First-principles data

Calculations on tetragonal intermetallic Sc₅Co₄Sn (P4/mmm) with DFT-r2SCAN yield a d ln M/d ln V of 1.65 and a K of 92.9 GPa.
With r2SCAN+rVV10, we obtain for cubic europium osmium antimonide EuOs₄Sb₁₂ (Im3̄) a d ln M/d ln V of 0.64 and a K of 111 GPa.
Calculations on rhombohedral vanadium manganese silicide V₃Mn₄Si (R3̄m) with DFT-r2SCAN yield a d ln M/d ln V of 1.38 and a K of 115 GPa.
With r2SCAN+U, we obtain for triclinic Ca₂FeTeO₆ (P1̄) a d ln M/d ln V of 0.04 and a K of 134 GPa.
With DFT-r2SCAN, we obtain for hexagonal intermetallic HfV₆Sn₆ (P6/mmm) a d ln M/d ln V of 5.41 and a K of 113 GPa.
Calculations on orthorhombic calcium manganese nitride CaMnN₂ (Pnma) with DFT-r2SCAN yield a d ln M/d ln V of 2.30 and a K of 93.6 GPa.
With DFT-r2SCAN, we obtain for LaCoRh2Ga4 (R-3m) a d ln M/d ln V of 3.72 and a K of 111 GPa.
Calculations on tetragonal lanthanum nickel platinum antimonide La₂NiPt₄Sb₃ (P4̄m2) with DFT-r2SCAN yield a d ln M/d ln V of 2.21 and a K of 123 GPa.
With DFT-r2SCAN, we obtain for orthorhombic intermetallic Ti₅In₃ (Cmmm) a d ln M/d ln V of 0.75 and a K of 101 GPa.
With DFT-r2SCAN, we obtain for monoclinic intermetallic VPd₅Pt₄ (C2/m) a d ln M/d ln V of 2.56 and a K of 217 GPa.
Calculations on tetragonal intermetallic V₃PdCu (I4mm) with DFT-r2SCAN yield a d ln M/d ln V of 4.18 and a K of 159 GPa.
With DFT-r2SCAN, we obtain for cubic copper chromium sulfide Cu₃CrS₄ (P4̄3m) a d ln M/d ln V of 0.47 and a K of 45.3 GPa.